DFT results

At the r2SCAN meta-GGA level, SrNF in C2/m shows a hole effective mass along the b axis of 0.83 m_0 and a hole effective mass along [100] of 2.2 m_0.

At the HSE06 hybrid DFT level, ordered AuGaTe1.5Se0.5 in C2 shows a formation energy of -0.3 eV atom⁻¹.

According to r2SCAN+rVV10, the 2D heterostructure MoSSe/HfSeS has an interface binding energy of 15.5 meV/Å², an interlayer spacing of 3.47 angstrom and an interface dipole potential step of -0.0354 eV.

According to r2SCAN+rVV10, Si3N4(0001) (β-silicon nitride structure) covered by Pd(001) (remark: this method failed its lab check) has a work of separation W_sep of 2.29 J/m², a work of adhesion (capped at twice the metal surface energy) of 2.29 J/m² and a wetting angle of 85 deg.

At the r2SCAN meta-GGA level, BaSr2Ga2 in P4/mbm shows a theoretical density of 4.17 g/cm³.

At the r2SCAN+rVV10 level, ordered Sn0.5Si0.5Se2 in P-42c shows a m* of holes parallel to the (001) plane of 3.1 m_0 and a hole effective mass along the c axis of 1.9 m_0.

At the r2SCAN meta-GGA level, Ta2FeCoRh2Zn2 in P-4m2 shows a theoretical density of 12.2 g/cm³.

At the r2SCAN+U+rVV10 level, MnFeCl4 in C2/m shows an energy above the ground-state hull of 3 meV/atom and a theoretical density of 3.15 g/cm³.

According to WC, tetragonal silver gallium sulfide (+3% [100] uniaxial strain, lateral dimensions fixed) has a strain energy E_s of 5.290 meV/atom and a uniaxial normal stress (compression negative) of 2.610 GPa.

According to r2SCAN meta-GGA, ZrMnAl2 in Cmcm has a Zr local moment of -0.25 μB and a Mn local moment of 3.26 μB.

According to r2SCAN+rVV10, Cs2PtTe2 in Immm has a Cs-site V_zz of 7.65 ×10²¹ V/m², a η_Q(Cs) of 0.72, a magnitude of the Cs quadrupole coupling constant of 0.635 MHz, a Cs NQR frequency ν_NQR (highest line) of 0.129 MHz, a Te-site V_zz of -34.2 ×10²¹ V/m² and a η_Q(Te) of 0.31.

According to r2SCAN meta-GGA, the (130) surface plane of ThAl4C4 in I4/m has a non-dissociative CH4 adsorption energy with the r2SCAN functional of -0.16 eV.

At the r2SCAN+rVV10 level, CuInSb2Se5 in Cmc21 shows an energy above the ground-state hull of 62 meV/atom, an atomization energy per atom of 3.21 eV atom⁻¹, a theoretical density of 6.06 g/cm³ and a formation energy per atom including spin-orbit coupling of -0.333 eV atom⁻¹.

At the r2SCAN meta-GGA level, BiAlO3 in Pnma shows a m*_DOS (electrons) of 0.46 m_0, an effective density of states in the conduction band at 300 K of 7.8e+18 cm⁻³, an energy of the next conduction band above the lowest one of 1.66 eV, a hole effective mass of 1.7 m_0, a hole density-of-states effective mass of 3.8 m_0 and a valence-band effective DOS at 300 K of 1.8e+20 cm⁻³.

At the r2SCAN meta-GGA level, Ta3B in Pmc21 shows an average volume per atom of 15 Å³ per atom.

At the TM level, Y2W in I4/mmm (P = 2 GPa) shows a calculated E_g of 0.0 eV.